First-principles data

Q: What does r2SCAN with HSE06 band edges give for Ge on As's site in VRuAs in F-43m?
A: The transition level above valence band (0/-1) is 0.01 eV and the transition level below conduction band (0/-1) is 1.16 eV.

Q: What does r2SCAN with HSE06 band edges give for a chromium-for-arsenic substitution in SrAgAsO4 in No. 63?
A: The transition level above valence band (+1/0) is 1.85 eV, the transition level below conduction band (+1/0) is 1.27 eV, the transition level above valence band (0/-1) is 2.75 eV and the transition level below conduction band (0/-1) is 0.37 eV.

Task: estimate the r2SCAN with HSE06 band edges result for a potassium-for-barium substitution in BaSrMgSi2O7 in No. 4 (remark: further charges may be stable).
Answer: transition level above valence band (0/-1) 1.59 eV and transition level below conduction band (0/-1) 4.71 eV

Q: What does r2SCAN with HSE06 band edges give for a carbon-for-oxygen substitution in russellite bismuth tungstate (crystallographic site 4a located at 0.23, 0.27, 0.85)?
A: The transition level above valence band (+4/+3) is 2.04 eV, the transition level below conduction band (+4/+3) is 1.32 eV, the transition level above valence band (0/-2) is 2.55 eV and the transition level below conduction band (0/-2) is 0.80 eV.